Computed values

According to OFR2, GaIn<sub>4</sub>N<sub>5</sub> [#119] has a volume of the conventional unit cell of 293.7 Å³ and a number of formula units Z of 2. At the DFT-r2SCAN level, KCs<sub>6</sub>O<sub>2</sub>I [#225] shows a volume of the conventional unit cell of 1780 Å³ and a number of formula units Z of 4. At the DFT-HSE06 level, Sc4GaC2Pb [P-6m2] shows a volume of the conventional unit cell of 143.9 Å³ and a number of atoms in the cell of 8. At the DFT-r2SCAN level, kotoite-type Mg<sub>3</sub>B<sub>2</sub>O<sub>6</sub> shows a volume of the conventional unit cell of 203.9 Å³ and a number of formula units Z of 2. According to DFT-PBEsol, NbPb<sub>2</sub>O<sub>4</sub> [#139] has a volume of the conventional unit cell (14 atoms) of 207.9 Å³. At the DFT-r2SCAN level, Cu<sub>4</sub>Te<sub>3</sub>S [#31] shows a volume of the conventional unit cell of 362.6 Å³ and a number of formula units Z of 2. According to vdW-DF-C09, Cd2Ge2PAs3 [C2] has a volume of the conventional unit cell of 395.1 Å³ and a number of formula units Z of 2. At the DFT-r2SCAN level, AlHgZr<sub>2</sub> [#65] shows a volume of the conventional unit cell of 161.6 Å³ and a number of formula units Z of 2. At the PET-OMAD-S+D3(BJ) (machine-learned potential) level, SnGeSSe3 [Pm] shows a volume of the conventional unit cell of 257.8 Å³ and a number of formula units Z of 2. At the DFT-PBE level, Al<sub>2</sub>Ga<sub>3</sub>Sb<sub>5</sub> [#119] shows a volume of the conventional unit cell of 602.7 Å³ and a number of formula units Z of 2. At the DFT-PBE level, wurtzite ZnSe shows a volume of the conventional unit cell of 94.49 Å³, a number of formula units Z of 2 and a volume per atom of 23.62 Å³. At the DFT-r2SCAN level, WMg<sub>4</sub>Te<sub>3</sub>O<sub>16</sub> [#5] shows a volume of the conventional unit cell (Z = 2) of 525.4 Å³ and a volume per atom of 10.95 Å³.